| Compound | Symmetry | System | Method | Room-temperature width of the acceptor's emission band [eV] | Defect's Huang-Rhys factor |
|---|---|---|---|---|---|
| AgLiB2S4 | #82 | P_S | the study of a defect (r2SCAN, along one configuration coordinate) | 0.29 | 4.6 |
| Cd3Cs2Te4 | #72 | Sb_Te | the study of a defect (r2SCAN+rVV10, along one configuration coordinate) | 0.35 | 37.7 |